PbBAsS4 (P21) by r²SCAN+rVV10 → electron effective mass along b 0.37 m0, electron mass 7° off the c-axis 0.58 m0, effective mass of electrons at an angle of 7° to the normal of the (100) plane 0.95 m0
Sc3Cu4Ge4 (Immm), (121) surface by RPBE → RPBE-calculated carbon adsorption energy ΔE_C* 2.65 eV
Sr2FeRuO6 (02-1) (P1) by r²SCAN → γ_surf 1.3 J/m^2
Fr2GaF5 (P4/mmm) by r²SCAN → average net Bader charge per Fr atom 0.94 e, average net Bader charge per Ga atom 2.18 e, average net Bader charge per F atom -0.81 e
NiAl on Si(111) by r²SCAN with HSE06 band edges (remark: this method failed its lab check) → n-SBH 0.61 eV, p-SBH 0.51 eV
YScO2Te (P2_1/m) by r²SCAN → C11 139 GPa, C12 40.7 GPa, C13 61.6 GPa, C22 176 GPa, C23 65.1 GPa, C33 181 GPa
CsRb3Se2 (P-4m2) by r²SCAN+D3(BJ)-ATM → V/N 44 Å3/atom
laurionite (Pb(OH)Cl) by r²SCAN → compression modulus 33 GPa
Rb2PuO2Cl4 (C2/m) by r²SCAN+U → E above hull 0.0 meV per atom, mass density 3.99 g cm⁻³
zircon-type ScAsO4, 600 K by r²SCAN → ω at 50% κ_ph accumulation (100 nm grains) 117 1/cm, ω at 90% κ_ph accumulation (100 nm grains) 308 1/cm
Na3NpSb2Se6 (C2/m) by r²SCAN+rVV10 → E above hull 16 meV per atom, cohesive energy (E_coh) 3.57 eV atom⁻¹, mass density 5.49 g cm⁻³, formation energy with SOC -1.041 eV atom⁻¹
Zr2CuAu3Al2 (P3m1) by r²SCAN → C11 221 GPa, C12 114 GPa, C13 105 GPa, C33 225 GPa, C44 61.0 GPa, C14 -0.9 GPa
Li16Ta2ON8 (R-3) by r²SCAN → static dielectric constant κ 9
BaSrIn (I4mm) by r²SCAN → plasma energy 3.19 eV, rms Fermi velocity ⟨v_F²⟩^(1/2) 5.46 ×10⁵ m/s, interconnect figure of merit ρλ 28.5 ×10⁻¹⁶ Ω m², lowest free-carrier plasma energy 2.48 eV, ħω_p (max) 3.49 eV, ρλ product along the best axis 24.5 ×10⁻¹⁶ Ω m²
BaSrAuN (Cmcm) by r²SCAN + SOC (remark: The undoped crystal's own electrons and holes change the coefficient by 10 μV/K or more up to 10¹⁹ per cm³ at 300 K, up to 10²⁰ at 600 K and up to 10²¹ at 900 K, and the second set's often at heavier doping and lower temperature too. Those values, of which some even have their sign reversed, hang on the gap, and on giving electrons and holes the same relaxation time. r2SCAN usually makes a gap too narrow) → Seebeck coefficient S_a of the undoped material at 300 K -47 μV K⁻¹, Seebeck coefficient S_a of the undoped material at 600 K -125 μV K⁻¹, Seebeck coefficient S_a of the undoped material at 900 K -156 μV K⁻¹, intrinsic b-axis thermopower at 300 K -203 μV K⁻¹, intrinsic b-axis thermopower at 600 K -75 μV K⁻¹, intrinsic b-axis thermopower at 900 K -39 μV K⁻¹
PaPu2O8 (P1) by r²SCAN → total spin mag. moment incl. SO coupling 4.76 μB per formula unit
Li2AuTl (F-43m), holes by r²SCAN + SOC (remark: The undoped crystal's own electrons and holes change the coefficient by 10 μV/K or more up to 10²¹ per cm³ at 300 K, up to 10²¹ at 600 K and up to 10²¹ at 900 K, and the second set's often at heavier doping and lower temperature too. Those values, of which some even have their sign reversed, hang on the overlap, and on giving electrons and holes the same relaxation time. r2SCAN can close a real gap. HSE06 gives these bands no gap) → thermopower at 600 K for a doping level of 1e+18 cm⁻³ -1 μV K⁻¹, thermopower at 600 K for a doping level of 1e+19 cm⁻³ -1 μV K⁻¹, thermopower at 600 K for a doping level of 1e+20 cm⁻³ -1 μV K⁻¹, thermopower at 600 K for a doping level of 1e+21 cm⁻³ -1 μV K⁻¹
WO3 (P-42_1m), Va_O center, reduced coordinates (0.24, 0.74, 0.51), position 4e by r²SCAN with HSE06 band edges (remark: further charges may be stable; The perfect crystal gains by a distortion that a defect or a carrier set off in another calculation, so it is probably unstable at 0 K, and these numbers are for the undistorted form) → (2+/+) thermodynamic transition level below the conduction band edge 0.04 eV, (+/0) thermodynamic transition level below the conduction band edge 0.01 eV
Na4GaIr3S8 (R-3m) by r²SCAN → effective mass of holes in the a–b plane 1.2 m0, m*_h,∥c 1.9 m0
Ca2NiRhGe4 (Amm2) by r²SCAN (remark: metallic, and in good metals electrons carry most of the heat) → B/G ratio 2.21, speed of sound (longitudinal) 4.51 km/s, transverse wave speed c_T 2.39 km/s, mean sound velocity v_m 2.68 km/s, Θ_D 301 K, minimum lattice contribution to the thermal conductivity 0.74 W m-1 K-1
MgCd2HgTe4 (Pm), under 2 GPa by BEEF-vdW → V/N 35 Å3/atom
β-BiF3, n-type carriers by HSE06 + SOC → thermopower at 300 K for a doping level of 1e+18 cm⁻³ -689 μV K⁻¹, thermopower at 300 K for a doping level of 1e+19 cm⁻³ -491 μV K⁻¹, thermopower at 300 K for a doping level of 1e+20 cm⁻³ -295 μV K⁻¹, thermopower at 300 K for a doping level of 1e+21 cm⁻³ -118 μV K⁻¹
C13H17BrN2O (P21) by r²SCAN+rVV10 → m_h* along b 10 m0, effective hole mass along a direction 3° from the a axis 12 m0
NbCo2Cu3Al2 (P3m1), lattice fixed to that of NbIr2Cu3Al2 by TM → density of electronic states g(E) within roughly 0.2 eV on either side of the Fermi level 0.812 states/eV per atom